Computed values

Calculations on Ca2AuP (calcium gold phosphide) (P2_1/m) (temperature: 600, bands: hse06, carriers: electrons, doping: 19) with AMSET without the carriers' screening of phonons (r²SCAN's bands fitted to HSE06's, with spin-orbit coupling) yield a Seebeck coefficient calculated with AMSET at 600 K and an electron concentration of 10¹⁹ cm⁻³ of -311 μV K⁻¹, an AMSET power factor at 600 K and optimal electron doping of 13.4 μW/(cm K²), a peak n-type thermoelectric power factor S²σ at 600 K along the most favorable axis, from AMSET of 30.3 μW/(cm K²), an n-type power factor anisotropy at 600 K (AMSET, best-axis peak over worst-axis value at the same doping) of 6.9 and a peak n-type ZT at 600 K with an assumed lattice thermal conductivity of 0.57.